r²SCAN run on Ta4Mg5O15 (P1, no. 1) finished: unit-cell volume = 263.8 Å³, number of atoms in the cell = 24, volume per atom = 10.99 Å³
r²SCAN run on TaHf5C6 (C2/m, no. 12) finished: unit-cell volume = 293.0 Å³, number of formula units Z = 2, volume per atom = 12.21 Å³
r²SCAN run on PbTi2KO6 (C2/c, no. 15) finished: unit-cell volume = 633.8 Å³, number of formula units Z = 4
r²SCAN run on SnIrSb (F-43m, no. 216) finished: unit-cell volume = 262.3 Å³, number of atoms in the cell = 12
r²SCAN run on TaLaO4 (Cmc21, no. 36) finished: unit-cell volume = 329.0 Å³, number of formula units Z = 4
r²SCANh run on Rb2LiVS4 (Fddd) finished: unit-cell volume (Z = 8) = 1801 Å³
SevenNet-l3i5 (machine-learned potential) run on PdCaTeO6 (P312, no. 149) finished: unit-cell volume = 122.4 Å³, number of atoms in the cell = 9
r²SCAN+U run on UInTl2I6 (R3, no. 146) finished: unit-cell volume (hexagonal axes, Z = 3) = 1454 Å³